## Y3GaS2 (space group #71)
r2SCAN results
ε2^inter(0.5 eV): 17
ε2^inter(0.75 eV): 24
ε2^inter(1 eV): 22
ε2^inter(1.25 eV): 20
ε2^inter(1.5 eV): 14
ε2^inter(2 eV): 11

## Y2NiZnSi2 (space group #25)
r2SCAN results
ε2^inter(0.5 eV): 42
ε2^inter(0.75 eV): 32
ε2^inter(1 eV): 28
ε2^inter(1.25 eV): 24
ε2^inter(1.5 eV): 22
ε2^inter(2 eV): 8.9

## Ni2PtCu (space group #119)
r2SCAN results
ε2^inter(0.5 eV): 116
ε2^inter(0.75 eV): 66
ε2^inter(1 eV): 56
ε2^inter(1.25 eV): 37
ε2^inter(1.5 eV): 29
ε2^inter(2 eV): 21

## Au (space group #225)
r2SCAN results
ε2^inter(3 eV): 7.8
ε2^inter(5 eV): 4.3

## Zr2MnZn (space group #123)
r2SCAN results
ε2^inter(0.5 eV): 49
ε2^inter(0.75 eV): 60
ε2^inter(1 eV): 34
ε2^inter(1.25 eV): 26
ε2^inter(1.5 eV): 23
ε2^inter(2 eV): 18

## MoRuP (space group #62)
r2SCAN results
ε2^inter(0.5 eV): 39
ε2^inter(0.75 eV): 36
ε2^inter(1 eV): 29
ε2^inter(1.25 eV): 33
ε2^inter(1.5 eV): 36
ε2^inter(2 eV): 33

## Sr2Rh12P7 (space group #147)
r2SCAN results
ε2^inter(0.5 eV): 48
ε2^inter(0.75 eV): 33
ε2^inter(1 eV): 32
ε2^inter(1.25 eV): 28
ε2^inter(1.5 eV): 27
ε2^inter(2 eV): 22

## Pt15AlSn4 (space group #123)
r2SCAN results
ε2^inter(3 eV): 17
ε2^inter(5 eV): 8.1